YTe3 (Cmcm) | rVV10 | E_f -0.9 eV per atom
Ta2HfVC3 (No. 8) | r²SCAN | E_f -0.8 eV per atom